Computed values

Within Boltzmann equation in PET-OMat, on a structure that the potential relaxed and DFT didn't, rhombohedral Sm2C3N6 in R-3c (temperature: 300) is found to have a directionally averaged lattice contribution to the thermal conductivity at 300 K (MLFF + BTE) of 2.26 W/m-K, a κL along the highest-κL direction (BTE, MLIP, 300 K) of 2.57 W/m-K, a lowest principal lattice thermal conductivity (LTC) at 300 K from a phonon BTE calculation with a machine learning potential (MLP) of 2.11 W/m-K, a highest-to-lowest directional ratio of lattice thermal conductivity κl at 300 K obtained by solving the BTE with a machine learning potential (MLP) of 1.22, a Tr(κL)/3 of the isotope-pure crystal at 300 K from the phonon Boltzmann equation with an ML interatomic potential of 2.33 W/m-K and a mean relative phonon linewidth at 300 K (BTE, machine-learning potential) of 4.77 %.

zircon-type ScVO4 in I41/amd (temperature: 300, grain: 20) was studied in Boltzmann equation in PET-MAD, on a structure that the potential relaxed and DFT didn't, where its directionally averaged lattice contribution to the thermal conductivity at 300 K (MLFF + BTE) equals 4.05 W/m-K, its κL along the highest-κL direction (BTE, MLIP, 300 K) equals 4.53 W/m-K, its lowest principal lattice thermal conductivity (LTC) at 300 K from a phonon BTE calculation with a machine learning potential (MLP) equals 3.82 W/m-K, its highest-to-lowest directional ratio of lattice thermal conductivity κl at 300 K obtained by solving the BTE with a machine learning potential (MLP) equals 1.19, its Tr(κL)/3 of the isotope-pure crystal at 300 K from the phonon Boltzmann equation with an ML interatomic potential equals 4.06 W/m-K and its mean relative phonon linewidth at 300 K (BTE, machine-learning potential) equals 3.76 %.

Within Boltzmann equation in PET-MAD, on a structure that the potential relaxed and DFT didn't, trigonal KLi2Ba4Ru2H15 in P-3m1 (temperature: 300) is found to have a directionally averaged lattice contribution to the thermal conductivity at 300 K (MLFF + BTE) of 4.38 W/m-K, a κL along the highest-κL direction (BTE, MLIP, 300 K) of 4.97 W/m-K, a lowest principal lattice thermal conductivity (LTC) at 300 K from a phonon BTE calculation with a machine learning potential (MLP) of 3.20 W/m-K, a highest-to-lowest directional ratio of lattice thermal conductivity κl at 300 K obtained by solving the BTE with a machine learning potential (MLP) of 1.56, a Tr(κL)/3 of the isotope-pure crystal at 300 K from the phonon Boltzmann equation with an ML interatomic potential of 4.56 W/m-K and a mean relative phonon linewidth at 300 K (BTE, machine-learning potential) of 2.62 %.

Within Boltzmann equation in PET-OMat, on a structure that the potential relaxed and DFT didn't, rhombohedral CuVO2 in R-3m (temperature: 300) is found to have a directionally averaged lattice contribution to the thermal conductivity at 300 K (MLFF + BTE) of 16.73 W/m-K, a κL along the highest-κL direction (BTE, MLIP, 300 K) of 23.08 W/m-K, a lowest principal lattice thermal conductivity (LTC) at 300 K from a phonon BTE calculation with a machine learning potential (MLP) of 13.55 W/m-K, a highest-to-lowest directional ratio of lattice thermal conductivity κl at 300 K obtained by solving the BTE with a machine learning potential (MLP) of 1.70, a Tr(κL)/3 of the isotope-pure crystal at 300 K from the phonon Boltzmann equation with an ML interatomic potential of 16.82 W/m-K and a mean relative phonon linewidth at 300 K (BTE, machine-learning potential) of 6.56 %.

rhombohedral NaScSe2 in R-3m (temperature: 300) was studied in Boltzmann equation in PET-MAD, on a structure that the potential relaxed and DFT didn't, where its directionally averaged lattice contribution to the thermal conductivity at 300 K (MLFF + BTE) equals 5.21 W/m-K, its κL along the highest-κL direction (BTE, MLIP, 300 K) equals 6.64 W/m-K, its lowest principal lattice thermal conductivity (LTC) at 300 K from a phonon BTE calculation with a machine learning potential (MLP) equals 2.35 W/m-K, its highest-to-lowest directional ratio of lattice thermal conductivity κl at 300 K obtained by solving the BTE with a machine learning potential (MLP) equals 2.83, its Tr(κL)/3 of the isotope-pure crystal at 300 K from the phonon Boltzmann equation with an ML interatomic potential equals 5.33 W/m-K and its mean relative phonon linewidth at 300 K (BTE, machine-learning potential) equals 1.80 %.